Simulation summary

At the DFT-r2SCAN level, tetragonal PtSi (platinum silicide) (I4/mcm) shows a resistivity at 300 K (a) of 30 μΩ cm and a resistivity at 300 K (c) of 12 μΩ cm. As measured, PtSi (Pnma) has a resistivity of 30 μΩ cm. As measured, PtSi (phase not stated) has a resistivity of 28 μΩ cm (single crystal, high-purity bulk).
According to PBEsol+SOC, Hf3AlN (Cmcm) has a resistivity at 300 K (a) of 14 μΩ cm, a resistivity at 300 K (b) of 110 μΩ cm and a resistivity at 300 K (c) of 42 μΩ cm.
At the PBEsol+SOC level, tetragonal intermetallic Mg<sub>2</sub>AgAu<sub>4</sub>Zn (P4/mmm) shows a resistivity at 300 K (a) of 7.0 μΩ cm and a resistivity at 300 K (c) of 7.5 μΩ cm.
According to DFT-r2SCAN, hexagonal BaPtSb (barium platinum antimonide) (P-6m2) has a resistivity at 300 K (a) of 30 μΩ cm and a resistivity at 300 K (c) of 360 μΩ cm.
According to DFT-r2SCAN, tetragonal intermetallic Zr<sub>2</sub>Cd (I4/mmm) has a resistivity at 300 K (a) of 37 μΩ cm and a resistivity at 300 K (c) of 43 μΩ cm.
At the PBEsol+SOC level, rhombohedral intermetallic BaCa<sub>2</sub>Ag<sub>2</sub>Sn<sub>2</sub> (R-3m) shows a resistivity at 300 K (a) of 59 μΩ cm and a resistivity at 300 K (c) of 61 μΩ cm.
According to DFT-r2SCAN, IrAl4Ge (I41/amd) has a resistivity at 300 K (a) of 17 μΩ cm and a resistivity at 300 K (c) of 17 μΩ cm.
At the DFT-r2SCAN level, rhombohedral intermetallic Sc<sub>4</sub>ZnAl<sub>3</sub> (R-3m) shows a resistivity at 300 K (a) of 18 μΩ cm and a resistivity at 300 K (c) of 19 μΩ cm.